Simulation summary

Crystal & Space group & Method & Result \\
\hline
MoCr$_4$ & I4/m & PET-OMat-S (machine-learned potential) & unit cell volume (Z = 2) 124.9 Å³ \\
MoPt2-type VPt$_2$ & Immm & vdW-DF-cx & unit cell volume (Z = 2) 85.56 Å³; volume per atom 14.26 Å³ \\
Rb$_2$ScSbTe$_4$ & P2/m & r²SCAN & cell volume (8 atoms) 289.0 Å³; volume per atom 36.13 Å³ \\
alpha-CuAlCl$_4$ & - & GGA-PBEsol & cell volume V (Z = 2) 288.7 Å³ \\
CsNa$_2$LiH$_4$ & Cmcm & r²SCAN & unit cell volume 537.6 Å³; number of formula units Z 4 \\
AgBiP$_2$Se$_6$ & R$\bar{3}$ & rVV10 & unit cell volume (hexagonal axes, 60 atoms) 1583 Å³ \\
matlockite (PbFCl) & P4/nmm & GGA-PBE & volume of the unit cell 126.4 Å³; number of formula units Z 2 \\
RbKFe$_2$I$_8$ & C2/m & r²SCAN+U+rVV10 & unit-cell volume 1066 Å³; number of formula units Z 2; volume per atom 44.43 Å³ \\
PbGe$_3$Se$_4$ & Pm & r²SCAN & cell volume V 206.6 Å³; number of formula units Z 1; volume per atom 25.83 Å³ \\
RbHI2 & I4/mcm & GGA-PBEsol & cell volume (Z = 4) 585.6 Å³ \\
SnAl$_7$ & P4/mmm & GGA-PBEsol & cell volume V 140.9 Å³; number of formula units Z 1; volume per atom 17.61 Å³ \\
KBSe$_3$ & Cc & r²SCAN+rVV10 & unit cell volume (Z = 4) 498.6 Å³ \\
rhombohedral perovskite LaAlO$_3$ & - & GGA-PBEsol & unit cell volume (hexagonal axes, Z = 6) 323.7 Å³ \\
RbZnInBr$_6$ & P312 & PET-OMAD-S (machine-learned potential) & unit cell volume (9 atoms) 308.1 Å³; volume per atom 34.23 Å³ \\
Ta2Re3W2 & Cm & r²SCAN & volume of the conventional unit cell 222.5 Å³; number of formula units Z 2 \\
Ga2Ge4O11 & P-1 & r²SCAN+rVV10 & unit cell volume 239.0 Å³; number of atoms in the cell 17 \\